At the hybrid DFT (HSE06) level, a selenium antisite on the arsenic site (SeAs) in In4CdAs4Se [R3m] (crystallographic site 3a located at 0, 0, 0.05) shows a (+/0) charge transition level above the VBM of 0.43 eV and a (+/0) charge transition level below the CBM of 0.00 eV. At the DFT (r2SCAN) level, SnFeMo [F-43m] shows a mean Bader basin volume V_Bader of Mo of 16.7 Å^3, a mean Bader basin volume V_Bader of Fe of 13.8 Å^3 and a mean Bader basin volume V_Bader of Sn of 19.4 Å^3. According to r²SCAN+SOC, positive charge carriers (holes) in ordered SrSe0.8S0.2 [I4/mmm] has an absolute Seebeck coefficient S(T = 600 K) at doping level N = 1e+18 cm⁻³ of 592 μV/K, an absolute Seebeck coefficient S(T = 600 K) at doping level N = 1e+19 cm⁻³ of 394 μV/K, an absolute Seebeck coefficient S(T = 600 K) at doping level N = 1e+20 cm⁻³ of 206 μV/K and an absolute Seebeck coefficient S(T = 600 K) at doping level N = 1e+21 cm⁻³ of 78 μV/K. At the DFT (r2SCAN) level, a VWZr2C4(11-20) slab [R3m] (4.7 Å thin film) shows a workfunction of 3.79 eV. At the DFT (r2SCAN) level, LaAgO2 [R-3m] shows a shear modulus μ of 23 GPa and a Young's modulus of 64 GPa. According to r²SCAN+rVV10, ThSe(100) deposited on CoSi(100) has a work of separation of 2.76 J/m², a shortest film–substrate distance of 2.49 angstrom and a junction contact potential of -1.95 eV. According to DFT (r2SCAN), Sr3SSe2 [P-3m1] (P = 2 GPa) has a ΔV/V0 of -3.813 %. At the DFT (r2SCAN) level, Ca3Co4Ga4 [I-43m] shows a mean Bader basin volume V_Bader of Ca of 14.4 Å^3, a mean Bader basin volume V_Bader of Co of 15.9 Å^3 and a mean Bader basin volume V_Bader of Ga of 23.4 Å^3. According to DFT (r2SCAN), RbHSO4 [P21/c] has a bulk modulus divided by modulus of rigidity of 2.44, a longitudinal acoustic velocity of 3.24 km s⁻¹, a transverse wave speed cT of 1.67 km s⁻¹, an average acoustic velocity of 1.87 km s⁻¹, a characteristic Debye temperature Θ of 227 K and a minimal lattice thermal conductivity (k_min) of 0.61 W/mK. According to r²SCAN and r²SCAN+rVV10, BaGeSe2 [Pmc21] has a highest longitudinal-optic (LO) polar mode frequency of 271 cm-1. At the r²SCAN+rVV10 level, an AlRu3Ta2(101) slab [P4/mmm] (11.8 Å thin film) shows a workfunction of 3.82 eV. At the r²SCAN+rVV10 level, TaP2NCl12 [C2/c] shows a convex hull distance ΔE_hull of 0.0 meV atom⁻¹, a crystal binding energy relative to isolated atoms of 3.43 eV per atom, a calculated density of 2.77 g cm⁻³ and a formation energy per atom including spin-orbit coupling of -1.176 eV per atom. According to DFT (r2SCAN), ScIrCuAl [F-43m] has a position of the reflectivity dip of 510 nm and a R_min at the reflectivity dip of 33 %. According to DFT (r2SCAN), HfZn2Sn [P4/mmm] has a cell volume per atom of 17.8 Å³ per atom. At the r²SCAN+U level, AgZnNiF6 [C2/c] shows an average frequency weighted by the Ag partial VDOS of 144 cm-1, an average frequency weighted by the Zn partial VDOS of 187 cm-1, an average frequency weighted by the Ni partial VDOS of 240 cm-1 and an average frequency weighted by the F partial VDOS of 285 cm-1. According to HISS+SOC, Mo3WO12 [P1] (-3% biaxial strain in the (001) plane) has a cell volume per atom of 13.0 Å³ per atom. At the DFT (r2SCAN) level, LaPdAuSn [P63mc] shows a plasma energy ħω_p of 4.41 eV, a root-mean-square Fermi velocity of 4.46 ×10⁵ m/s, a ρλ of 13.5 ×10⁻¹⁶ Ω m², a minimum plasma frequency of 3.20 eV, a maximum Drude plasma frequency of 4.91 eV and a ρλ along the most favorable axis of 12.2 ×10⁻¹⁶ Ω m². According to r²SCAN with HSE06 band edges, a crystalline Ta3Lu gate electrode on Al2O3, with 7 interfacial O atoms per nm² (remark: a learned potential made the glass; doubtful) has a hole injection barrier of 4.851 eV. At the DFT (r2SCAN) level, YMgAu2Zn2 [P-3m1] shows a B0 of 92 GPa. According to DFT (r2SCAN), SnGaZr4 [P4/mcc] has an intensity reflection coefficient at 450 nm of 46 %, an intensity reflection coefficient at 550 nm of 49 %, an intensity reflection coefficient at 633 nm of 49 % and an intensity reflection coefficient at 650 nm of 49 %. According to a dielectric-dependent hybrid+SOC, β-Al1.25In0.25Ga0.5O3/β-In0.25Ga1.75O3 on β-Ga2O3(−201) has a CBO (β-In0.25Ga1.75O3 − β-Al1.25In0.25Ga0.5O3) of -0.794 eV, a computed energy gap of β-Al1.25In0.25Ga0.5O3 of 5.958 eV and a computed energy gap of β-In0.25Ga1.75O3 of 4.871 eV. According to DFT-PBEsol, a silicon dopant on an indium site (SiIn) (4-fold site) in In3O4 [I41/amd] (1 out of 12) has a DOS within ~0.4 eV of EF of 0.142 states/eV per atom. At the DFT (r2SCAN) level, La2MgHfO6 [P21/c] shows a √⟨u²⟩ per Cartesian component for La at 0 K of 0.034 angstrom, a √⟨u²⟩ per Cartesian component for Mg at 0 K of 0.048 angstrom, a √⟨u²⟩ per Cartesian component for Hf at 0 K of 0.027 angstrom and a √⟨u²⟩ per Cartesian component for O at 0 K of 0.058 angstrom. According to hybrid DFT (HSE06), a PdMnS2(11-20) slab [R-3m] (7.8 Å thin film) (remark: doubtful: it includes the strain energy of another functional's geometry) has a surface energy σ of 0.31 J/m². According to r²SCAN+rVV10, RhTl2Cl6 [R-3] has a thallium 6s occupation number per atom of 1.9, a barycentre of the filled part of the Tl 6s band referenced to the Fermi energy of -3.14 eV, a thallium 6p occupation number per atom of 0.8, a rhodium 4d occupation number per atom of 7.4, a barycentre of the filled part of the Rh 4d band referenced to the Fermi energy of -2.78 eV and a chlorine 3p occupation number per atom of 5.3. At the r²SCAN+SOC level, electrons as charge carriers in ZrAg3F7 [Cm] shows a peak thermoelectric power factor per relaxation time at room temperature of 3.5 ×10¹⁰ W/(m K² s), a peak thermoelectric power factor per relaxation time at 600 K of 9.6 ×10¹⁰ W/(m K² s) and a peak thermoelectric power factor per relaxation time at 900 K of 17 ×10¹⁰ W/(m K² s). At the DFT (r2SCAN) level, ordered Zr0.5Ti0.5V2 [I-4m2] shows a zirconium electric field gradient (Vzz) of 7.56 ×10²¹ V/m², an EFG asymmetry parameter η at the Zr site of 0.00, a magnitude of the Zr quadrupole coupling constant of 32.2 MHz, a highest Zr NQR frequency of 9.65 MHz, a titanium electric field gradient (Vzz) of -2.47 ×10²¹ V/m² and an EFG asymmetry parameter η at the Ti site of 0.00. At the DFT (r2SCAN) level, Ni4Zr2HfP4 [Pm] shows an interband ε2 at 3 eV of 13 and an interband ε2 at 5 eV of 10. According to DFT (r2SCAN), In4Pt4La [P63/mmc] has an electronic density of states N(EF) with SO coupling of 0.38 per eV per atom. According to DFT (r2SCAN), AlMgGe [Pnma] has a B0 of 67 GPa. At the DFT (r2SCAN) level, Ac2IF5 [Immm] shows a computed minimum direct band gap with spin-orbit coupling of 5.14 eV. At the DFT-PBEsol level, a neutral vacant ruthenium site (VRu) (next to 2 Al, 3 Ni, 3 Ru and 6 Ti) in AlNiRu2Ti2 [P3m1] (36-site supercell) shows a DOS within ~0.4 eV of EF of 0.726 states/eV per atom.